Simulation summary

a film of Cr (110) on Sr-ended SrZrO3 (101) was studied in r2SCAN+rVV10, where its spacing equals 2.55 Å.
hexagonal Cr3Ge (chromium germanide) [No. 194] was studied in optB86b-vdW, where its density of states within about 0.4 eV of the Fermi level equals 1.081 states/eV per atom.
Ba2PtO2 [I4/mmm] (ion: Cu, by: interstitial, directions: 1) was studied in r2SCAN (on a learned potential's structures, which DFT didn't relax again where its forces were small, with any size correction from that potential's own relaxations) (remark: here with no correction for the supercell's size), where its migration barrier for interstitial Cu along the easiest path equals 0.47 eV.
Within r2SCAN+rVV10, ZrTeSe2 [P21/m] is found to have an interband onset of 0.58 eV, a sunlight absorbed by an opaque piece of 60 %, a daylight through a 10 nm film of 40 %, a width of hyperbolic range of 0.00 eV and a mean interband ε2 from 800 to 2500 nm of 5.0.
Sr2Ca(BO3)2 [C2/m] was studied in r²SCAN, where its density equals 4.01 g/cm³, its energy above competing phases equals 4 meV/atom and its cohesive energy equals 6.30 eV/atom.
Within r²SCAN, hexagonal TaNb2C3 (tantalum niobium carbide) [No. 194] is found to have a formation energy of -0.66 eV per atom.
Within r2SCAN+rVV10, Rb6GaAs3 [P21/m] is found to have a band centre from the valence band top (filled shells, As 4s) of -9.39 eV, an electrons per atom (filled shells, As 4p) of 4.5 and a band centre from the valence band top (filled shells, As 4p) of -1.02 eV.
Ge_B in calcite-type InBO3 (in the growth that favours it most) was studied in r2SCAN with HSE06 band edges, where its formation energy with Fermi level at valence band top (charge +1) equals -1.48 eV and its formation energy with Fermi level at valence band top (charge -1) equals 6.51 eV.
monoclinic Rb5AgC2O6F2 [No. 6] was studied in SevenNet-l3i5 (machine-learned potential), where its volume equals 19.7 Å³ per atom.
Within r2SCAN+U, tetragonal AgCrVO4 (silver chromium vanadium oxide) [No. 129] is found to have a calculated least direct gap of 0.46 eV.
Within DD-RSH-CAM, triclinic C5H10N2NiO8 [No. 2] (at 2 GPa) is found to have a largest spin moment on one atom of 1.833 μB.
Within r2SCAN+U, rhombohedral NaBa3NpO6 (sodium barium neptunium oxide) [No. 167] is found to have a calculated band gap of 1.61 eV.